formula & symmetry & theory & result \\
\hline
Ca$_{3}$CdSe$_{4}$ & P4/mmm, no. 123 & r2SCAN+rVV10 & unit cell volume 200.1 Å³; number of atoms in the cell 8 \\
K$_{3}$LiI$_{4}$ & Pm$\bar{3}$m, no. 221 & PBE+D3(BJ) & unit cell volume 316.7 Å³; number of formula units Z 1 \\